DFT results

NaVO₂(OH)₂ in No. 43 by DFT (r2SCAN) → calculated density 2.64 g/cm^3, formation energy ΔEcp relative to the most competing phases 40 meV per atom, cohesion energy 4.64 eV/atom
NaLi₃I₄ (sodium lithium iodide) in No. 156 by r2SCAN+rVV10 → calculated density 3.49 g/cm^3, formation energy ΔEcp relative to the most competing phases 26 meV per atom, cohesion energy 2.84 eV/atom